DFT results

Electrons in CaPb2UO6 (P21/c) was studied in r²SCAN+SOC (remark: The undoped crystal's own electrons and holes change the coefficient by 10 μV/K or more up to 10¹⁸ per cm³ at 900 K, and the second set's often at heavier doping and lower temperature too. Those values hang on the gap, and on giving electrons and holes the same relaxation time. r2SCAN usually makes a gap too narrow. HSE06 gives these bands a gap of 3.03 eV; The electrons are so heavy that they may hop rather than move in bands, which the calculation assumes), where its Seebeck coefficient S at T = 300 K and doping concentration 1e+18 cm⁻³ equals -798 μV/K, its Seebeck coefficient S at T = 300 K and doping concentration 1e+19 cm⁻³ equals -599 μV/K, its Seebeck coefficient S at T = 300 K and doping concentration 1e+20 cm⁻³ equals -401 μV/K and its Seebeck coefficient S at T = 300 K and doping concentration 1e+21 cm⁻³ equals -201 μV/K.

Electrons as charge carriers in N-Nb2O5 was studied in r²SCAN+SOC, where its Seebeck coefficient S at T = 300 K and doping concentration 1e+18 cm⁻³ equals -465 μV/K, its Seebeck coefficient S at T = 300 K and doping concentration 1e+19 cm⁻³ equals -270 μV/K, its Seebeck coefficient S at T = 300 K and doping concentration 1e+20 cm⁻³ equals -97 μV/K and its Seebeck coefficient S at T = 300 K and doping concentration 1e+21 cm⁻³ equals -15 μV/K.